Computed values

Ti4Ni3Rh in R-3m, No. 166
functional: r2SCAN
shortest Ti–Ni distance: 2.52 angstrom
shortest Ti–Rh distance: 2.65 angstrom

TlCuMnCl6 in C2, No. 5
functional: r2SCAN+U+rVV10
shortest Cu–Cl distance: 2.26 angstrom
shortest Mn–Cl distance: 2.29 angstrom
shortest Tl–Cl distance: 3.07 angstrom

CaNbO3 in Imma, No. 74
functional: r2SCAN
shortest Nb–O distance: 2.03 angstrom
shortest Ca–O distance: 2.37 angstrom

C12H12Cl4N2O2Pu in P-1
functional: r2SCAN+rVV10
shortest N–H distance: 1.02 angstrom
shortest H–C distance: 1.08 angstrom
shortest C–C bond length: 1.35 angstrom
shortest Pu–O distance: 1.74 angstrom
shortest H–Cl distance: 2.45 angstrom

BaAgPoF in P4/nmm, No. 129
functional: r2SCAN+rVV10
shortest Ba–F distance: 2.67 angstrom
shortest Ag–Po distance: 2.96 angstrom

FePd4CuGa2 in P4/mmm, No. 123
functional: r2SCAN
shortest Fe–Pd distance: 2.63 angstrom
shortest Pd–Ga distance: 2.63 angstrom
shortest Pd–Cu distance: 2.64 angstrom

Hf3ZrRh2 in P4mm, No. 99
functional: r2SCAN
shortest Hf–Rh distance: 2.81 angstrom
shortest Zr–Rh distance: 2.86 angstrom

Li3Pa2TiSe6 in C2/m, No. 12
functional: r2SCAN
shortest Li–Se distance: 2.69 angstrom
shortest Ti–Se distance: 2.73 angstrom
shortest Pa–Se distance: 2.81 angstrom

CaHf15O31 in P1
functional: r2SCAN
shortest Hf–O distance: 1.97 angstrom
shortest Ca–O distance: 2.20 angstrom

Ni3Cu in R-3m, No. 166
functional: r2SCAN
shortest Ni–Ni bond length: 2.45 angstrom
shortest Cu–Cu bond length: 2.47 angstrom

InGaZrBr6 in P-31c, No. 163
functional: r2SCAN+rVV10
shortest Zr–Br distance: 2.64 angstrom
shortest Ga–Br distance: 3.01 angstrom
shortest In–Br distance: 3.21 angstrom

Y3Rh3Si2 in Pnma, No. 62
functional: r2SCAN
shortest Rh–Si distance: 2.37 angstrom
shortest Y–Rh distance: 2.84 angstrom